Simulation summary

Within r²SCAN+rVV10, Li25CaBi9 (P6_3/mcm, no. 193) is found to have a volume of the unit cell (70 atoms) of 1492 Å³.

NaSnAs (R3m, no. 160) was studied in MS2, where its cell volume (hexagonal axes, 9 atoms) equals 244.8 Å³.

Within MACE-MPA-0 (machine-learned potential), BaSrHf3S8 (Cm, no. 8) is found to have a unit cell volume (26 atoms) of 692.9 Å³ and a volume per atom of 26.65 Å³.

Within HSE03+SOC, BeCu3Te4 (P-43m) is found to have a unit cell volume (Z = 1) of 196.2 Å³.

CoCrRuO6 (P4_2nm, no. 102) was studied in r²SCAN+U, where its unit cell volume (Z = 2) equals 171.7 Å³.

Within DFT-r2SCAN, Fe2ZnC (R-3m) is found to have a unit cell volume (hexagonal axes) of 126.5 Å³ and a number of atoms in the cell of 12.

Within GFN1-xTB (tight binding), SnSi2 (I-4m2) is found to have a unit cell volume (12 atoms) of 301.6 Å³.

Within DFT-PBEsol, CaMgTe2 (R-3m, no. 166) is found to have a unit cell volume (hexagonal axes) of 341.4 Å³ and a number of atoms in the cell of 12.

NbRhCu4 (F-43m, no. 216) was studied in DFT-PBEsol, where its unit-cell volume (24 atoms) equals 299.7 Å³.

Within DFT-PBEsol, Ta6PdSb (Cmcm) is found to have a volume of the conventional unit cell of 603.2 Å³ and a number of atoms in the cell of 32.

Within DFT-r2SCAN, Sr3Ag (R-3c, no. 167) is found to have a cell volume (hexagonal axes, Z = 6) of 1142 Å³.

InTe (Fm-3m) was studied in DFT-r2SCAN, where its unit cell volume (Z = 4) equals 241.7 Å³.